Simulation summary

crystal & space group & system & method & result & measured \\
\hline
BaPb3-type YAl$_{3}$ & - & - & DFT (r2SCAN) & D$_{calc}$ 3.64 g/cm³; formation energy with respect to competing phases 8 meV per atom; E$_{coh}$ per atom 4.18 eV per atom; total density of states (TDOS) at E$_{F}$ 0.31 per eV per atom & YAl3 (phase not stated): density = 3.613 g/cm³ (X-ray density) \\
AuIn & P63/mmc & - & DFT (r2SCAN) & cell volume per atom 22.3 A^3/atom & - \\
CaSiH & Cmcm & - & DFT (r2SCAN) & cell volume per atom 16.9 A^3/atom & - \\
HfNi$_{2}$ & Fd$\bar{3}$m & on the lattice of YNi2 & DFT (PBEsol) & magnetization M 0.00 μ_B/atom & - \\